Calculated properties

compound & space group & functional & result \\
\hline
Hg$_2$Cd$_5$S$_6$Te & R3m, rhombohedral & PET-OMat-S (machine-learned potential) & conventional cell volume (hexagonal axes) 1163 Å³; number of formula units Z 3 \\
Al2InN3 & P-3m1 & DFT-PBE & conventional cell volume (6 atoms) 59.67 Å³; volume per atom 9.944 Å³ \\